Computed values

MgScYAl in F-43m
functional: N12-SX
atomic volume: 23.0 A^3/atom